Computed values

Task: estimate the r²SCAN+rVV10 result for PtK2Te2 in No. 71.
Answer: magnetic moment per formula unit 0.00 μB

Task: estimate the DFT (PBEsol) result for Co3PtAl4 in R3 (remark: another spin order may be lower).
Answer: magnetic moment per formula unit 0.71 μB

Q: What does DFT (r2SCAN) give for rhombohedral TiBaO3?
A: The magnetic moment per formula unit is 0.00 μB.

Task: estimate the DFT (r2SCAN) result for Co9Y2Lu in No. 166 (remark: another spin order may be lower).
Answer: magnetic moment per formula unit 11.93 μB